r²SCAN predicts that MnNi2Al4 (space group R-3m) has a cell volume V (hexagonal axes, Z = 3) of 284.3 Å³.

HSE06 gives TaW2 (space group P63/mmc) a cell volume V (Z = 4) of 207.3 Å³.

mBEEF predicts that Ni4N (space group Pm-3m) has a cell volume V (5 atoms) of 50.91 Å³.

r2SCAN+SOC gives HgZn2SSe2 (space group P1) a cell volume V (Z = 1) of 141.0 Å³.

HSE06 gives Mg2Sn3O8 (space group C2/m) a cell volume V of 323.0 Å³ and a number of formula units Z of 2.

MACE-MPA-0+D3(BJ) (machine-learned potential) gives COSe (space group R3m, no. 160) a cell volume V (hexagonal axes, 9 atoms) of 228.1 Å³.

r²SCAN predicts that In3ZnY2 (space group Fmmm, no. 69) has a cell volume V (Z = 8) of 1145 Å³ and a volume per atom of 23.85 Å³.

SevenNet-l3i5 (machine-learned potential) gives Ba2SnO4 (space group Pbam) a cell volume V (Z = 2) of 245.5 Å³ and a volume per atom of 17.54 Å³.

SevenNet-l3i5 (machine-learned potential) predicts that CuAu-ordered GaAlN2 (space group P-4m2, no. 115) has a cell volume V (4 atoms) of 44.65 Å³.

PET-OMat-S (machine-learned potential) predicts that ZnBaCO3F2 (space group P63/m, no. 176) has a cell volume V of 212.4 Å³ and a number of formula units Z of 2.

HSE06 gives dicalcium manganate (space group Pbam, no. 55) a cell volume V (Z = 2) of 163.5 Å³.

SevenNet-0 (machine-learned potential) gives ZnPrSbO (space group P4/nmm, no. 129) a cell volume V (8 atoms) of 172.3 Å³.

r²SCAN gives Ba2AlBiO6 (space group Fm-3m) a cell volume V of 537.7 Å³ and a number of formula units Z of 4.

r²SCAN predicts that InNa3P2 (space group P21/c, no. 14) has a cell volume V (48 atoms) of 1053 Å³.

BLYP gives ZnMgTe2 (space group Pmn21, no. 31) a cell volume V of 269.9 Å³ and a number of formula units Z of 2.

PET-MAD-S 1.6 (machine-learned potential) predicts that Ga2AsSb (space group P3m1) has a cell volume V of 103.5 Å³ and a number of atoms in the cell of 4.